## K3Tm(PO4)2 [P21/m, no. 11]
r2SCAN meta-GGA results
B/G ratio: 1.65
speed of sound (longitudinal): 5.22 km/s
vt: 3.02 km/s
average acoustic velocity: 3.35 km/s
T_Debye: 418 K
κ_min: 1.1 W/(m·K)

## Sc-Ir-Ga compound ScIr2Ga2 [P4/mbm, no. 127]
r2SCAN meta-GGA results
remark: metallic, and in good metals electrons carry most of the heat
B/G ratio: 4.54
speed of sound (longitudinal): 4.48 km/s
vt: 1.85 km/s
average acoustic velocity: 2.09 km/s
T_Debye: 251 K
κ_min: 0.74 W/(m·K)

## Nb-Ru-Au compound NbRuAu [Cmcm, no. 63]
r2SCAN meta-GGA results
remark: metallic, and in good metals electrons carry most of the heat
B/G ratio: 3.35
speed of sound (longitudinal): 4.66 km/s
vt: 2.15 km/s
average acoustic velocity: 2.43 km/s
T_Debye: 285 K
κ_min: 0.78 W/(m·K)

## yttrium palladium silicide YPd7Si2 [I4/mmm, no. 139]
r2SCAN meta-GGA results
remark: metallic, and in good metals electrons carry most of the heat
B/G ratio: 3.06
speed of sound (longitudinal): 4.97 km/s
vt: 2.37 km/s
average acoustic velocity: 2.66 km/s
T_Debye: 315 K
κ_min: 0.85 W/(m·K)